Calculated properties

Crystal, Symmetry, Case, Functional, Remark, Result
Hf1 Mo1 Se3 Te1, Pm, -, r²SCAN+rVV10, -, total magnetic moment per atom 0.34 μB per atom
Ba4 Np1 O12 Ta3, Im3̄m, -, r²SCAN+U, -, Ta–O nearest-neighbor distance 1.98 angstrom; Np–O nearest-neighbor distance 2.21 angstrom; Ba–O nearest-neighbor distance 2.96 angstrom
Li2 Mn1 O12 W3, P2/c, -, r²SCAN+U, -, total magnetic moment per atom 0.00 μB per atom
Zn₂₀Sn₂₀O₆₀ glass, -, "Ga-for-Zn substitution, mean over sites, Fermi level at the valence band's top, against α-Ga and hcp Zn", r2SCAN, the same calculation in HSE06 failed its lab check; a learned potential made the glass, defect formation energy (q = +1) -2.35 eV